First-principles data

| Formula | Space group | Functional | Phonon free energy at 50 K [meV/atom] | Phonon free energy at 100 K [meV/atom] | Phonon free energy at 200 K [meV/atom] | Phonon free energy at 298 K [meV/atom] | Phonon free energy at 600 K [meV/atom] | Phonon free energy at 1000 K [meV/atom] |
|---|---|---|---|---|---|---|---|---|
| Ba2AlSbO6 | Fm-3m | DFT (r2SCAN) | 61 | 59 | 51 | 34 | -55 | -229 |